First-principles data

With r2SCAN+D3(BJ), we obtain for TaSnPt₂Te₈ (tantalum tin platinum telluride) (space group P2/m) a unit cell volume of 334.4 Å³, a number of atoms in the cell of 12 and a volume per atom of 27.87 Å³. Calculations on C6Br6 (space group P21/c) with r2SCAN+D3(BJ) yield a unit cell volume (24 atoms) of 523.8 Å³. With r2SCAN meta-GGA, we obtain for Ca₂Pd₅P₂ (calcium palladium phosphide) (space group P4/mmm) a unit cell volume (9 atoms) of 150.0 Å³. Calculations on ScAlN₂ (scandium aluminum nitride) (space group P4/mmm) with PW91 yield a unit cell volume (4 atoms) of 40.56 Å³ and a volume per atom of 10.14 Å³.